Calculated properties

formula & symmetry & method & remark & net magnetic moment μ [μ_B/atom] \\
\hline
La2SnO & P4/nmm & DFT (r2SCAN) & - & 0.00 \\
Ru2AgGe & P1 & DFT (r2SCAN) & - & 0.00 \\
NiPtPd4Au2 & I4/mmm & r2SCAN+rVV10 & - & 0.33 \\
PS2 & P21 & r2SCAN+rVV10 & - & 0.00 \\
rock-salt TiC & - & OFR2 & - & 0.00 \\
NpHfS4 & C2/m & r2SCAN+rVV10 & - & 0.00 \\
FeP2O6 & C2/c & r2SCAN+U & - & 0.00 \\
Nb2S3 & Pnma & DFT (r2SCAN) & - & 0.00 \\
BaYFe2O5 & P4/mmm & r2SCAN+U & - & 0.00 \\
Tl2Zn3Se4 & P-4m2 & r2SCAN+rVV10 & - & 0.00 \\
KFe(CO)3(CN)3 & R-3 & r2SCAN+rVV10 & - & 0.00 \\
Ba2CoF6 & C2/m & r2SCAN+U & - & 0.00 \\
CsB3H & I4/mmm & r2SCAN+rVV10 & - & 0.00 \\
Mg6SnO8 & Fm-3m & DFT (r2SCAN) & - & 0.00 \\
AuSb2F12 & P-1 & r2SCAN+rVV10 & - & 0.00 \\
GaV4O10 & C2/m & DFT (r2SCAN) & the magnetic order is undecided & 0.00 \\